Formula & Symmetry & Case & Method & Scalar surface stress ½ Tr f (positive if tensile) [N/m] \\
\hline
InSb$_{2}$S$_{4}$F & C2/m & (1 0 $\bar{1}$) face, S termination above SbF & r²SCAN+rVV10 & 0.4 \\
Ca$_{2}$Ni$_{3}$ & Cmce & (0 0 1) face, a half-occupied layer of Ni termination above Ca & r2SCAN & 1.8 \\